trigonal Pt₂RhSe₆ [P3̄1m, trigonal]; DFT-r2SCAN; share of Se p in the states at the Fermi level: 74 %